Simulation summary

Crystal	Space group	Method	Result
tetragonal Rb$_2$MgH$_4$	I4/mmm	hybrid DFT (HSE06)	conventional cell volume (14 atoms) 245.0 Å³
Ba3Cu3Si2	R-3m	rev-vdW-DF2	volume of the unit cell (hexagonal axes, 24 atoms) 583.9 Å³
tetragonal NdPt$_3$Si	P4mm	DFT (r2SCAN)	unit cell volume (Z = 1) 91.30 Å³
monoclinic Al$_2$SeS	Cm	PBEsol+D3(BJ)	unit cell volume 534.0 Å³; number of formula units Z 6